crystal & space group & system & functional & remark & result \\
\hline
In3SnSi4O14 & P2, monoclinic & - & r²SCAN & - & density 4.97 g/cc; ΔE vs. competing phases 60 meV per atom; cohesive energy of the solid 5.56 eV atom⁻¹ \\
CuHf4S8 & F-43m, cubic & (100) facet & RPBE & - & CO adsorption energy (RPBE) -0.44 eV \\
TaCrMn & Imma, orthorhombic & - & r²SCAN & With all its spins parallel, the crystal lies 7.5 meV per spin above this order in r2SCAN, which is far less than in the model. So its spins don't follow the model, and none of these values can be relied on & average local spin moment of chromium inside atom-centered spheres 1.01 μB; average local spin moment of manganese inside atom-centered spheres 2.16 μB \\
IrIn3F & Cmmm, orthorhombic & - & r2SCAN+rVV10 & - & average Bader volume per Ir atom 29.1 Å³; average Bader volume per In atom 27.9 Å³; average Bader volume per F atom 17.7 Å³ \\
Zr2Al2O7 glass & - & H at an interstitial site (H(i)), arithmetic mean over sites, Fermi level at EV, with respect to molecular H2 & HSE06 & this method failed its lab check; a learned potential made the glass; the carrier often lies away from the defect & formation energy of the 0 charge state 1.41 eV \\
Sc5Mg2Pd2Au & P4/mbm, tetragonal & - & r²SCAN & - & Sc 3d orbital occupancy per atom 1.9; band center ε_3d − EF of occupied Sc states -1.71 eV; Pd 4d orbital occupancy per atom 9.3; band center ε_4d − EF of occupied Pd states -3.98 eV; Au 5d orbital occupancy per atom 9.5; band center ε_5d − EF of occupied Au states -5.41 eV \\
Ca2CoF6 & P21/c, monoclinic & - & r2SCAN+U & - & mean Co spin magnetic moment including the spin polarization it induces 3 μB \\
SrBi2O6 & P-31m, trigonal & Cr at the Bi position (Cr(Bi)) & r2SCAN with HSE06 band edges & - & ZPL position for hole capture by a center of charge 0 1.59 eV; dFC (hole capture, initial charge state 0) 0.65 eV; average phonon energy ⟨ħω⟩ for hole trapping at a defect of charge 0 49 meV; S (Huang–Rhys, lower bound) for h⁺ capture at q = 0 13.4; classical barrier ΔEb for non-radiative hole capture in the 0 charge state 0.33 eV; luminescence peak if a centre of charge 0 captures a hole radiatively 0.93 eV \\